{"compound": "Cu2HgGeTe2Se2", "space_group": "Fmm2, No. 42", "method": "r²SCAN+rVV10", "electrons per atom (filled shells, Cu 3d)": 9.8, "band centre from the Fermi level (filled shells, Cu 3d) [eV]": -2.30, "electrons per atom (filled shells, Hg 5d)": 10, "band centre from the Fermi level (filled shells, Hg 5d) [eV]": -7.37, "electrons per atom (filled shells, Ge 4s)": 1.4, "band centre from the Fermi level (filled shells, Ge 4s) [eV]": -9.84}
{"compound": "Au2PdGa", "space_group": "P4/mmm", "method": "r2SCAN", "electrons per atom (filled shells, Ga 4p)": 2.2, "band centre from the Fermi level (filled shells, Ga 4p) [eV]": -4.64}
{"compound": "ZrCr3", "space_group": "R-3m, No. 166", "method": "r2SCAN", "electrons per atom (filled shells, Zr 4d)": 3.0, "band centre from the Fermi level (filled shells, Zr 4d) [eV]": -1.63, "electrons per atom (filled shells, Cr 3d)": 5.1, "band centre from the Fermi level (filled shells, Cr 3d) [eV]": -2.04}
{"compound": "ScAuSb2", "space_group": "Cm", "method": "r2SCAN", "electrons per atom (filled shells, Sb 5p)": 3.5, "band centre from the Fermi level (filled shells, Sb 5p) [eV]": -2.95}
{"compound": "TiFeSi", "space_group": "Pnma, No. 62", "method": "r2SCAN", "electrons per atom (filled shells, Ti 3d)": 3.0, "band centre from the Fermi level (filled shells, Ti 3d) [eV]": -2.03, "electrons per atom (filled shells, Fe 3d)": 6.8, "band centre from the Fermi level (filled shells, Fe 3d) [eV]": -2.68, "electrons per atom (filled shells, Si 3p)": 3.2, "band centre from the Fermi level (filled shells, Si 3p) [eV]": -3.65}
{"compound": "La2YRh4As3", "space_group": "P-4m2, No. 115", "method": "r2SCAN", "electrons per atom (filled shells, Rh 4d)": 8.3, "band centre from the Fermi level (filled shells, Rh 4d) [eV]": -2.74, "electrons per atom (filled shells, As 4s)": 1.5, "band centre from the Fermi level (filled shells, As 4s) [eV]": -11.88, "electrons per atom (filled shells, As 4p)": 3.5, "band centre from the Fermi level (filled shells, As 4p) [eV]": -4.15}
{"compound": "La3CF5", "space_group": "C2/c", "method": "r2SCAN", "electrons per atom (filled shells, F 2p)": 5.5, "band centre from the valence band top (filled shells, F 2p) [eV]": -6.31}
{"compound": "W2NiB2", "space_group": "P4/mbm, No. 127", "method": "r2SCAN", "electrons per atom (filled shells, W 5d)": 5.0, "band centre from the Fermi level (filled shells, W 5d) [eV]": -4.04, "electrons per atom (filled shells, Ni 3d)": 8.7, "band centre from the Fermi level (filled shells, Ni 3d) [eV]": -2.87, "electrons per atom (filled shells, B 2p)": 2.6, "band centre from the Fermi level (filled shells, B 2p) [eV]": -5.47}
{"compound": "Sr2Ag3InSn4", "space_group": "P-4m2, No. 115", "method": "r2SCAN", "electrons per atom (filled shells, Sn 5s)": 1.5, "band centre from the Fermi level (filled shells, Sn 5s) [eV]": -7.39, "electrons per atom (filled shells, Sn 5p)": 3.2, "band centre from the Fermi level (filled shells, Sn 5p) [eV]": -2.63}
{"compound": "Mg4Ag", "space_group": "R-3m, No. 166", "method": "r2SCAN", "electrons per atom (filled shells, Ag 4d)": 9.9, "band centre from the Fermi level (filled shells, Ag 4d) [eV]": -5.22}
{"compound": "La3Au3Zn8", "space_group": "C2/m, No. 12", "method": "r2SCAN", "electrons per atom (filled shells, La 5d)": 2.8, "band centre from the Fermi level (filled shells, La 5d) [eV]": -2.38, "electrons per atom (filled shells, La 4f)": 0.2, "band centre from the Fermi level (filled shells, La 4f) [eV]": -1.69, "electrons per atom (filled shells, Au 5d)": 9.7, "band centre from the Fermi level (filled shells, Au 5d) [eV]": -4.96}
{"compound": "Pd4BiAs", "space_group": "C2/c, No. 15", "method": "r2SCAN", "electrons per atom (filled shells, Pd 4d)": 9.3, "band centre from the Fermi level (filled shells, Pd 4d) [eV]": -2.93, "electrons per atom (filled shells, Bi 6s)": 1.8, "band centre from the Fermi level (filled shells, Bi 6s) [eV]": -11.05, "electrons per atom (filled shells, Bi 6p)": 3.1, "band centre from the Fermi level (filled shells, Bi 6p) [eV]": -3.73}
{"compound": "La3AgIn3", "space_group": "C2/m, No. 12", "method": "r2SCAN", "electrons per atom (filled shells, In 5s)": 1.2, "band centre from the Fermi level (filled shells, In 5s) [eV]": -5.38, "electrons per atom (filled shells, In 5p)": 2.3, "band centre from the Fermi level (filled shells, In 5p) [eV]": -1.44}
{"compound": "C11H10O4", "space_group": "P-1, No. 2", "method": "r²SCAN+rVV10", "electrons per atom (filled shells, C 2p)": 2.6, "band centre from the valence band top (filled shells, C 2p) [eV]": -5.55, "electrons per atom (filled shells, H 1s)": 0.6, "band centre from the valence band top (filled shells, H 1s) [eV]": -6.20, "electrons per atom (filled shells, O 2p)": 4.4, "band centre from the valence band top (filled shells, O 2p) [eV]": -5.26}
{"compound": "C12H16AgClN4O6", "space_group": "P-421c", "method": "r²SCAN+rVV10", "electrons per atom (filled shells, N 2p)": 3.6, "band centre from the valence band top (filled shells, N 2p) [eV]": -3.52, "electrons per atom (filled shells, H 1s)": 0.7, "band centre from the valence band top (filled shells, H 1s) [eV]": -4.97, "electrons per atom (filled shells, Cl 3p)": 1.4, "band centre from the valence band top (filled shells, Cl 3p) [eV]": -7.34}
{"compound": "C10H7F3N2O2", "space_group": "P21, No. 4", "method": "r²SCAN+rVV10", "electrons per atom (filled shells, N 2p)": 2.7, "band centre from the valence band top (filled shells, N 2p) [eV]": -4.65, "electrons per atom (filled shells, F 2p)": 5.3, "band centre from the valence band top (filled shells, F 2p) [eV]": -5.85}
{"compound": "Sc12Ni5Al", "space_group": "Immm, No. 71", "method": "r2SCAN", "electrons per atom (filled shells, Sc 3d)": 1.9, "band centre from the Fermi level (filled shells, Sc 3d) [eV]": -1.47, "electrons per atom (filled shells, Ni 3d)": 8.9, "band centre from the Fermi level (filled shells, Ni 3d) [eV]": -2.31, "electrons per atom (filled shells, Al 3p)": 3.0, "band centre from the Fermi level (filled shells, Al 3p) [eV]": -1.74}
{"compound": "V(SO4)F3", "space_group": "Pbcn, No. 60", "method": "r²SCAN+rVV10", "electrons per atom (filled shells, F 2p)": 5.4, "band centre from the valence band top (filled shells, F 2p) [eV]": -4.06}
{"compound": "Na3ThBr7", "space_group": "Cm, No. 8", "method": "r²SCAN+rVV10", "electrons per atom (filled shells, Th 6d)": 2.1, "electrons per atom (filled shells, Th 5f)": 0.6, "band centre from the valence band top (filled shells, Th 5f) [eV]": -1.08, "electrons per atom (filled shells, Br 4p)": 5.5, "band centre from the valence band top (filled shells, Br 4p) [eV]": -1.31}
{"compound": "Y3Au4Ga2", "space_group": "C2/m, No. 12", "method": "r2SCAN", "electrons per atom (filled shells, Y 4d)": 2.1, "band centre from the Fermi level (filled shells, Y 4d) [eV]": -2.72, "electrons per atom (filled shells, Au 5d)": 9.5, "band centre from the Fermi level (filled shells, Au 5d) [eV]": -5.06, "electrons per atom (filled shells, Ga 4s)": 1.3, "band centre from the Fermi level (filled shells, Ga 4s) [eV]": -6.72}
{"compound": "HfRhIrCu", "space_group": "Pmmm, No. 47", "method": "r2SCAN", "electrons per atom (filled shells, Hf 5d)": 3.0, "band centre from the Fermi level (filled shells, Hf 5d) [eV]": -3.17, "electrons per atom (filled shells, Rh 4d)": 8.4, "band centre from the Fermi level (filled shells, Rh 4d) [eV]": -2.48, "electrons per atom (filled shells, Ir 5d)": 8.1, "band centre from the Fermi level (filled shells, Ir 5d) [eV]": -2.65}
{"compound": "Zr2Ni2Rh", "space_group": "P4/mbm, No. 127", "method": "r2SCAN", "electrons per atom (filled shells, Zr 4d)": 3.1, "band centre from the Fermi level (filled shells, Zr 4d) [eV]": -2.51, "electrons per atom (filled shells, Ni 3d)": 8.8, "band centre from the Fermi level (filled shells, Ni 3d) [eV]": -2.32, "electrons per atom (filled shells, Rh 4d)": 8.3, "band centre from the Fermi level (filled shells, Rh 4d) [eV]": -2.29}
{"compound": "La2Pt3GaGe4", "space_group": "P-4m2, No. 115", "method": "r2SCAN", "electrons per atom (filled shells, Ge 4p)": 2.7, "band centre from the Fermi level (filled shells, Ge 4p) [eV]": -3.76}
{"compound": "FeSe2O5", "space_group": "Pbcn, No. 60", "method": "r²SCAN+U", "electrons per atom (filled shells, Fe 3d)": 6.1, "band centre from the valence band top (filled shells, Fe 3d) [eV]": -3.26, "electrons per atom (filled shells, Se 4p)": 2.0, "band centre from the valence band top (filled shells, Se 4p) [eV]": -6.22, "electrons per atom (filled shells, O 2p)": 4.8, "band centre from the valence band top (filled shells, O 2p) [eV]": -4.24}
{"compound": "NaTlBr2", "space_group": "R-3m, No. 166", "method": "r²SCAN+rVV10", "electrons per atom (filled shells, Tl 6s)": 1.9, "band centre from the valence band top (filled shells, Tl 6s) [eV]": -3.72, "electrons per atom (filled shells, Tl 6p)": 0.8, "electrons per atom (filled shells, Br 4p)": 5.5, "band centre from the valence band top (filled shells, Br 4p) [eV]": -1.83}
{"compound": "Ag2CdSnTe4", "space_group": "I-42m, No. 121", "method": "r²SCAN+rVV10", "electrons per atom (filled shells, Sn 5p)": 2.2, "electrons per atom (filled shells, Te 5s)": 1.8, "band centre from the valence band top (filled shells, Te 5s) [eV]": -11.38, "electrons per atom (filled shells, Te 5p)": 4.6, "band centre from the valence band top (filled shells, Te 5p) [eV]": -2.70}
{"compound": "Ba5Al2S8", "space_group": "Cmce", "method": "r²SCAN+rVV10", "electrons per atom (filled shells, Ba 5p)": 6.0, "band centre from the valence band top (filled shells, Ba 5p) [eV]": -11.95, "electrons per atom (filled shells, Al 3p)": 1.8, "electrons per atom (filled shells, S 3p)": 5.2, "band centre from the valence band top (filled shells, S 3p) [eV]": -1.52}
{"compound": "Rb4As2S5", "space_group": "Cm, No. 8", "method": "r²SCAN+rVV10", "electrons per atom (filled shells, Rb 4p)": 6.0, "band centre from the valence band top (filled shells, Rb 4p) [eV]": -10.46, "electrons per atom (filled shells, As 4s)": 1.7, "band centre from the valence band top (filled shells, As 4s) [eV]": -10.43, "electrons per atom (filled shells, As 4p)": 2.9, "electrons per atom (filled shells, S 3p)": 4.9}
{"compound": "CaCePt4", "space_group": "F-43m, No. 216", "method": "r2SCAN", "electrons per atom (filled shells, Ce 5d)": 2.4, "band centre from the Fermi level (filled shells, Ce 5d) [eV]": -3.14, "electrons per atom (filled shells, Ce 4f)": 1.2, "band centre from the Fermi level (filled shells, Ce 4f) [eV]": -0.38, "electrons per atom (filled shells, Pt 5d)": 9.0, "band centre from the Fermi level (filled shells, Pt 5d) [eV]": -3.43}
{"compound": "NbW3Mo4", "space_group": "Pmmm", "method": "r2SCAN", "electrons per atom (filled shells, Nb 4d)": 4.1, "band centre from the Fermi level (filled shells, Nb 4d) [eV]": -2.57, "electrons per atom (filled shells, W 5d)": 4.8, "band centre from the Fermi level (filled shells, W 5d) [eV]": -2.95, "electrons per atom (filled shells, Mo 4d)": 5.2, "band centre from the Fermi level (filled shells, Mo 4d) [eV]": -2.79}
{"compound": "C13H9F2NO", "space_group": "P-1, No. 2", "method": "r²SCAN+rVV10", "electrons per atom (filled shells, N 2p)": 3.8, "band centre from the valence band top (filled shells, N 2p) [eV]": -6.08, "electrons per atom (filled shells, F 2p)": 5.3, "band centre from the valence band top (filled shells, F 2p) [eV]": -5.99}
{"compound": "Sr6ZnIr2O12", "space_group": "C2/m, No. 12", "method": "r2SCAN", "electrons per atom (filled shells, Zn 3d)": 9.9, "band centre from the valence band top (filled shells, Zn 3d) [eV]": -5.13, "electrons per atom (filled shells, Ir 5d)": 6.3, "band centre from the valence band top (filled shells, Ir 5d) [eV]": -4.58, "electrons per atom (filled shells, O 2p)": 5.2, "band centre from the valence band top (filled shells, O 2p) [eV]": -3.11}